{"compound": "CoPtO3", "space_group": "#148", "method": "r2SCAN", "total spin moment [μB/formula unit]": 0.00}
{"compound": "Li2VSiO5", "space_group": "#129", "method": "r2SCAN", "remark": "other calculations of this phase find no net moment", "total spin moment per formula unit [μB]": 1.00}
{"compound": "wurtzite InSb", "method": "r²SCAN+rVV10", "magnetic moment [μB/formula unit]": 0.00}
{"compound": "CdZnTe2", "space_group": "#160", "method": "r²SCAN+D3", "net moment [μB/formula unit]": 0.00}
{"compound": "Be8GeSi2As2Se7", "space_group": "#25", "method": "r2SCAN", "magnetic moment per formula unit [μB]": 0.00}
{"compound": "Tl2OsI2Br4", "space_group": "C2/m", "method": "r²SCAN+rVV10", "total magnetic moment per formula unit [μB]": 0.00}
{"compound": "CoNiCuAl", "space_group": "#99", "method": "PBEsol", "remark": "another spin order may be lower", "total spin moment per formula unit [μB]": 1.63}
{"compound": "Au3OI", "space_group": "#160", "method": "r²SCAN+rVV10", "total magnetic moment [μB/formula unit]": 0.00}
{"compound": "TaW2N5", "space_group": "#14", "method": "r2SCAN", "total magnetic moment [μB per formula unit]": 0.00}
{"compound": "Rb2Tl2PbO6", "space_group": "C2/m", "method": "r2SCAN", "magnetic moment [μB/formula unit]": 0.00}
{"compound": "LiSr2Mg2ScN4", "space_group": "#4", "method": "r2SCAN", "magnetic moment [μB/formula unit]": 0.00}
{"compound": "Mo3B2C", "space_group": "#65", "method": "r2SCAN", "total spin moment [μB/formula unit]": 0.00}
{"compound": "PdCo", "space_group": "#156", "method": "LDA", "remark": "another spin order may be lower", "M_tot [μB per formula unit]": 2.06}
{"compound": "Eu3Fe5O12", "space_group": "Ia-3d", "method": "r²SCAN0", "total spin moment [μB/formula unit]": 13.0}
{"compound": "RbIBr2", "space_group": "#11", "method": "r²SCAN+rVV10", "magnetic moment per formula unit [μB]": 0.00}
{"compound": "LiCrS", "space_group": "#216", "method": "HSE06", "magnetic moment per formula unit [μB]": 0.00}
{"compound": "NaSn4Se5", "space_group": "#87", "method": "r²SCAN+rVV10", "magnetic moment [μB per formula unit]": 0.00}
{"compound": "LaIn5", "space_group": "#123", "method": "r2SCAN", "total magnetic moment [μB per formula unit]": 0.00}
{"compound": "Sc3IrO6", "space_group": "R-3", "method": "r2SCAN", "net magnetic moment [μB per formula unit]": 0.00}
{"compound": "ScRuAl", "space_group": "#63", "method": "r2SCAN", "total spin moment per formula unit [μB]": 0.5}
{"compound": "YHfSi", "space_group": "#129", "method": "r2SCAN", "magnetic moment [μB/formula unit]": 0.04}
{"compound": "Ba3PbBi4O12", "space_group": "#148", "method": "r2SCAN", "magnetic moment [μB/formula unit]": 0.00}
{"compound": "CrSb2S4Br", "space_group": "#12", "method": "r2SCAN", "magnetic moment [μB/formula unit]": 0.00}
{"compound": "EuSO4", "space_group": "#11", "method": "r2SCAN", "magnetic moment per formula unit [μB]": 7.00}
{"compound": "PbO", "space_group": "#64", "method": "rev-vdW-DF2", "magnetic moment [μB per formula unit]": 0.00}
{"compound": "RbCr2MoO8", "space_group": "#156", "method": "r2SCAN", "total magnetic moment [μB per formula unit]": 0.00}
{"compound": "TaB2", "space_group": "#194", "method": "PBE", "total magnetic moment [μB per formula unit]": 0.00}
{"compound": "Ba3Sr3Ca", "space_group": "#176", "method": "r2SCAN", "net magnetic moment [μB per formula unit]": 0.05}
{"compound": "Li2CdSiO4", "space_group": "I-42m", "method": "r2SCAN", "total spin moment [μB/formula unit]": 0.00}
{"compound": "Mg2AsI", "space_group": "P63mc", "method": "r2SCAN", "net moment per formula unit [μB]": 0.00}
{"compound": "B3AsO6", "space_group": "#34", "method": "r2SCAN", "magnetic moment [μB/formula unit]": 0.00}
{"compound": "ReCr2O6", "space_group": "#136", "method": "TASK", "total magnetization per formula unit [μ_B]": 7.00}